Computed values

RbKH2I4 (I422, No. 97), ordering with I422 symmetry, 33% of pairs unlike; MACE-MPA-0 (machine-learned potential); configurational energy relative to the ordered I422 structure containing 100% unlike pairs: -1.058 meV atom⁻¹